DFT results

At the PET-MAD-S 1.6 (machine-learned potential) level, Zr3Ti3Ge2As (P-62m, no. 189) shows a volume of the conventional unit cell (Z = 1) of 163.5 Å³.